Calculated properties

crystal	space group	functional	remark	E − E(F-43m ordering) [meV/atom]
NaCaIrH6	P4/nmm, No. 129	RPA@r2SCAN	-	7.657
LiZrPdAl	P4_2/mmc, No. 131	DFT (LDA)	doubtful: it includes the strain energy of another functional's geometry	154.2